Calculated properties

When cubic La4As3 [I-43d] (face: (1 0 0)) is calculated with r2SCAN+rVV10, with faces that a learned potential relaxed and DFT didn't, the formation energy of a 5 nm particle, from slabs that a learned potential relaxed and DFT didn't is -1.313 eV per atom.

We ran r2SCAN+rVV10, with faces that a learned potential relaxed and DFT didn't on orthorhombic SrZrO3 [Pnma] (face: (0 1 1)) and found that its formation energy of a 5 nm particle, from slabs that a learned potential relaxed and DFT didn't is -3.493 eV per atom.